r2SCAN+rVV10 predicts that Cs2CdBr2Cl2 (space group I4/mmm) has an effective mass of electrons of 0.48 m0.
GGA-PBEsol predicts that a Fe2SrNAs(100) slab (space group Cmcm) (7.7 Å thin film) has a work function Φ of 3.7 eV.